With PBEsol, we obtain for TaNbCu3Ag3 [P4mm] a cell volume of 118.8 Å³ and a number of formula units Z of 1.
Calculations on KNbO₃ [Pm3̄m] with PBE yield a unit cell volume (5 atoms) of 65.24 Å³ and a volume per atom of 13.05 Å³.
With SevenNet-0 (machine-learned potential), we obtain for CdZn₃O₄ [Amm2] a cell volume of 225.4 Å³ and a number of formula units Z of 2.
Calculations on CsSbF6 [R-3] with PW91 yield a conventional cell volume (hexagonal axes) of 459.1 Å³, a number of atoms in the cell of 24 and a volume per atom of 19.13 Å³.
Calculations on MgCdGe2P4 [I-4] with r2SCAN yield a unit cell volume of 355.8 Å³ and a number of formula units Z of 2.
With rVV10, we obtain for C₅H₉NO₆S [P1̄] a conventional cell volume (44 atoms) of 422.9 Å³.
Calculations on LaYAl₂O₆ [P3̄m1] with MACE-MPA-0 (machine-learned potential) yield a volume of the conventional unit cell of 128.7 Å³ and a number of atoms in the cell of 10.
Calculations on La4PtCSe2 [R-3m] with r2SCAN yield a unit-cell volume (hexagonal axes) of 638.2 Å³ and a number of atoms in the cell of 24.
With HSE06+D3, we obtain for C2H3As [Cmc21] a volume of the unit cell (24 atoms) of 364.8 Å³.
With r2SCAN, we obtain for Sr₂PdO₂F₂ [I4/mmm] a conventional cell volume of 209.3 Å³ and a number of atoms in the cell of 14.
With PBEsol, we obtain for Cu₇Zn₂Ga₂ [Imm2] a cell volume V (Z = 2) of 277.0 Å³.
Calculations on CuGeAsS [R3m] with HSE06 yield a volume of the conventional unit cell (hexagonal axes) of 243.9 Å³ and a number of atoms in the cell of 12.
With r2SCAN, we obtain for CaMgSe2 [R-3m] a cell volume (hexagonal axes, 12 atoms) of 278.6 Å³.
With PBE, we obtain for Nb₉C₈S₂ [R3̄m] a unit-cell volume (hexagonal axes, Z = 3) of 752.4 Å³.
Calculations on NiPS₃ [C2/m] with rev-vdW-DF2 yield a cell volume V of 362.3 Å³ and a number of atoms in the cell of 20.
With HSE06, we obtain for MgMo₄AlC₂ [P6̄m2] a cell volume V (Z = 1) of 108.6 Å³.